Compound	Method	Remark	Result
non-crystalline silicon aluminum barium oxynitride (Si₀.₈₂Al₀.₁Ba₀.₀₈O₀.₄₃₁N₀.₉₅₉)	r2SCAN+rVV10	a learned potential made the glass; this method failed its lab check; its conductivities tend to be low	AF thermal conductivity at 600 K 1.36 W m-1 K-1
amorphous Al79Ti21 oxide	r2SCAN+rVV10	a learned potential made the glass; this method failed its lab check; its conductivities tend to be low	AF thermal conductivity at 100 K 0.548 W m-1 K-1; AF thermal conductivity at 150 K 0.871 W m-1 K-1; AF thermal conductivity at 200 K 1.12 W m-1 K-1; AF thermal conductivity at 250 K 1.31 W m-1 K-1; AF thermal conductivity at 400 K 1.62 W m-1 K-1; AF thermal conductivity at 500 K 1.72 W m-1 K-1